Computed values

## VRh [Cmmm]
r²SCAN results
volume of the conventional unit cell: 107.0 Å³
number of atoms in the cell: 8

## Ca$_4$SbS$_2$Cl [I4/mmm, no. 139]
r²SCAN results
volume of the conventional unit cell (Z = 2): 418.9 Å³

## NaCl-type strontium oxide
r2SCANh results
unit cell volume: 136.7 Å³
number of formula units Z: 4

## thorium oxysulfide (ThOS) [P4/nmm, no. 129]
r²SCAN results
unit cell volume (Z = 2): 107.1 Å³

## Ag3BiSe3 [R3c]
PET-OMAD-S+D3(BJ) (machine-learned potential) results
unit cell volume (hexagonal axes, 42 atoms): 903.7 Å³

## iron platinum (FePt) [Pm$\bar{3}$m, no. 221]
vdW-DF-cx results
remark: not the ground state
conventional cell volume (Z = 1): 27.53 Å³
volume per atom: 13.76 Å³

## BaSiAs$_2$ [I$\bar{4}$2d, no. 122]
HSE results
volume of the conventional unit cell: 433.4 Å³
number of formula units Z: 4
volume per atom: 27.09 Å³

## Rb$_3$Mn$_2$Br$_7$ [I4/mmm, no. 139]
r2SCAN+U results
conventional cell volume: 798.0 Å³
number of formula units Z: 2

## Ti$_2$ReO$_6$ [P2$_1$/c, no. 14]
r²SCAN results
volume of the conventional unit cell: 383.0 Å³
number of atoms in the cell: 36
volume per atom: 10.64 Å³

## Be$_2$ICl$_3$ [Cm, no. 8]
r2SCAN+rVV10 results
unit cell volume: 311.4 Å³
number of formula units Z: 2

## Hf4Ni3CuSn4 [P-43m]
r²SCAN results
unit-cell volume (12 atoms): 226.0 Å³

## Pd$_2$InAl [P4/mmm, no. 123]
optB88-vdW results
volume of the conventional unit cell: 66.52 Å³
number of formula units Z: 1

## manganese (Mn) [R$\bar{3}$m, no. 166]
PET-OMAD-S (machine-learned potential) results
unit cell volume (hexagonal axes, 9 atoms): 92.92 Å³

## MAX-phase niobium germanium carbide
HSE results
cell volume: 113.2 Å³
number of atoms in the cell: 8

## MgZr$_3$Zn$_2$NiAl$_2$ [Amm2, no. 38]
r²SCAN results
volume of the unit cell: 310.9 Å³
number of formula units Z: 2

## TaV5Pd4 [Cmmm]
PET-MAD-S 1.6 (machine-learned potential) results
unit cell volume: 289.3 Å³
number of atoms in the cell: 20
volume per atom: 14.46 Å³

## TiMo2SiC4 [P3m1]
r²SCAN results
cell volume V: 98.30 Å³
number of atoms in the cell: 8

## CaSr$_3$S$_4$ [P4/mmm, no. 123]
r2SCAN+D3(BJ)-ATM results
volume of the conventional unit cell (8 atoms): 209.4 Å³

## ThPd2Ge2 [I4/mmm]
GGA-PBEsol results
cell volume (Z = 2): 184.9 Å³

## Cs$_2$BeSiO$_4$ [Imm2, no. 44]
r2SCAN+rVV10 results
conventional cell volume (Z = 2): 282.6 Å³

## AlSiO3 [P-31m]
r2SCAN+rVV10 results
cell volume V: 106.8 Å³
number of formula units Z: 2
volume per atom: 10.68 Å³

## AuInAg$_2$ [P4/mmm, no. 123]
r²SCAN results
unit cell volume (4 atoms): 75.02 Å³
volume per atom: 18.75 Å³

## TbNi2Ga [Pmma]
GGA-PBE results
unit cell volume: 131.8 Å³
number of atoms in the cell: 8

## gallium arsenate (GaAsO$_4$) [I4$_1$/amd, no. 141]
r²SCAN results
cell volume (Z = 4): 248.3 Å³
volume per atom: 10.35 Å³